Computed values

Ag2TlAlS4 (space group I-4), Pb substituting for Ag (site 1 of 2), 1 in 8
functional: r²SCAN
substitution energy: 0.5 eV

ScZr3Sn2 (space group P-4m2), point defect Si_Sn, 1/8 substitution
functional: BEEF-vdW
remark: doubtful: it includes the strain energy of another functional's geometry
substitution energy: -0.5 eV

TiPt2S5Se (space group P3m1), point defect P_Se, 1/4 substitution
functional: r2SCAN+rVV10
substitution energy: 1.8 eV

ordered Mg0.25Cd0.75Te (space group Pmm2), point defect Hg_Cd (site 1 of 2), 1/12 substitution
functional: GGA-PBEsol
substitution energy: 0.5 eV

As2Se3 (space group C2/m), substitutional vanadium impurity at the As site (3-fold site), 1/12 substitution
functional: LDA
remark: doubtful: it includes the strain energy of another functional's geometry
substitution energy: -0.3 eV

YSc4AlN6 (space group Pmmm), point defect In_Sc (site 1 of 2), 1/8 substitution
functional: HSE
remark: doubtful: it includes the strain energy of another functional's geometry
substitution energy: 4.7 eV

Mo3SnS6Se2 (space group P3m1), N substituting for S (site 2 of 6), 1 in 18
functional: PET-OMAD-S (machine-learned potential)
remark: doubtful: it includes the strain energy of another functional's geometry
substitution energy: 1.9 eV

2H-InAs, point defect Ag_In, 1/18 substitution
functional: r²SCAN
remark: doubtful
substitution energy: 2.2 eV

stannite Cu2CdGeSe4 (space group I-42m), point defect Na_Ge, 1/4 substitution
functional: GGA-PBEsol
substitution energy: 0.8 eV

Y3PdAg2 (space group P-3m1), point defect Pt_Pd, 1/6 substitution
functional: optB88-vdW
remark: doubtful: it includes the strain energy of another functional's geometry
substitution energy: -0.9 eV